Computed values

r2SCAN+U, at 300 K with vibrations run on h-InMnO3 in #185 finished: atomic volume at room temperature with phonon contributions (r2SCAN+U) = 11.71 Å^3/atom